First-principles data

Task: estimate the r²SCAN shifted to the HSE06 gap result for PdMgCuO$_4$ in #74.
Answer: static index of refraction (electronic only) 2.35, clamped-ion dielectric permittivity ε(∞) 5.50, 589 nm refractive index 2.50, zero-frequency electronic birefringence Δn(0) 0.089, birefringence value (Δn) at λ = 589 nm 0.075 and threshold energy for direct absorption of 1 per micrometer 2.76 eV

Q: What does r²SCAN give for Na5SiAs3 in P21/c?
A: The r2SCAN phonon thermal conductivity in the a direction at 300 K from Boltzmann transport theory is 0.78 W/(m K), the phonon thermal conductivity along b at 300 K from r²SCAN Boltzmann transport calculations is 0.64 W/(m K), the κ$_L$,c(300 K) from DFT (r2SCAN) + phonon BTE is 0.64 W/(m K), the phonon mean-free-path at a normalised accumulated thermal conductivity of 0.5 at 300 K (Peierls–Boltzmann equation, r²SCAN) is 6.8 nm, the Tr(κ$_L$)/3 of the isotopically pure material at 300 K (BTE, r2SCAN functional) is 0.68 W/(m K) and the four-phonon contribution to the total scattering rate of heat-carrying phonons at 300 K (BTE, r2SCAN) is 20.0 %.

Q: What does HSE12+SOC give for B19 WIr in Pmma (remark: without LO-TO splitting)?
A: The highest phonon wavenumber at q = 0 (without LO–TO splitting) is 190 cm-1.

Task: estimate the r²SCAN result for WMn2 in P63/mmc.
Answer: maximum on-site magnetic moment 2.66 μB, J$_s$ 0.00 T and magnitude of the spin polarization at the Fermi level 0.00 %

Q: What does r²SCAN+rVV10 with HSE06 band edges give for v$_{I}$ in BiI$_3$ in #162 (at the chemical potentials of the host's decomposition phases) (remark: further charges may be stable)?
A: The formation energy (E$_F$ = E$_g$/2) is 1.00 eV.

Task: estimate the HSE06 + SOC result for electron carriers in K2O6Si2Zn in C222_1.
Answer: thermoelectric power (TEP) at 600 K with doping of 1e+18 per cubic centimetre -482 μV K⁻¹, thermoelectric power (TEP) at 600 K with doping of 1e+19 per cubic centimetre -287 μV K⁻¹ and thermoelectric power (TEP) at 600 K with doping of 1e+20 per cubic centimetre -116 μV K⁻¹

Q: What does r²SCAN give for Pt$_3$RhSc$_3$ in #148?
A: The volume per atom is 17 A^3/atom.

Task: estimate the r²SCAN result for Sr3Ag4In4 in Immm.
Answer: modulus of elasticity in shear 18.6 GPa, modulus of elasticity 49.5 GPa, Poisson's ratio 0.33, mass density 6.60 g/cm³, hydrostatic bulk modulus 47.6 GPa and universal anisotropy index (5G_V/G$_R$ + K$_V$/K$_R$ − 6) 1.5